Crystal, Symmetry, System, Theory, E_vac − E_F [eV], measured
β-Zr, No. 229, (310)-oriented surface, DFT (r2SCAN), 3.5, Zr (Im-3m): work function 4.13 eV (above the allotropic transition point)
TiTaP2, No. 166, (0001)-oriented surface, DFT (r2SCAN), 5.2, -
Sc2CoAl8, No. 123, "(001)-oriented surface, top layer ScAl, then 2 Al and ScAl", DFT (r2SCAN), 3.8, -
La2PdPtZn4, No. 38, "(001)-oriented surface, top layer La, then 2 Zn and Pd", DFT (r2SCAN), 2.5, -
TaCo3Ga2, No. 164, (01-12)-oriented surface, DFT (r2SCAN), 4.6, -
ScOsGe, No. 189, "(10-10)-oriented surface, 6.0 Å thin film", HSEsol, 4.1, -
DyNi4Si, Cmmm, "(130) surface, no spin", DFT (r2SCAN), 4.3, -
MgHg4Se5, I-4m2, "(103) surface, ending in Se over Mg", r2SCAN+rVV10, 6.3, -
Sr4CaSi3, I4/mcm, (112) surface, DFT (r2SCAN), 2.1, -
LaNi2Sn2, P4/nmm, "(101) surface, ending in La over NiSn", DFT (r2SCAN), 3.2, -
BaCu2In, R-3m, "(11-20) surface, 6.7 Å film", DFT (r2SCAN), 3.2, -
Tm3Pt2Ga9, No. 71, (112)-oriented surface, DFT (r2SCAN), 3.9, -
TiW4Si3, No. 140, (112)-oriented surface, DFT (r2SCAN), 4.1, -
LaCo2Ga5, No. 71, "(100)-oriented surface, 9.9 Å thin film", DFT (LDA), 4.5, -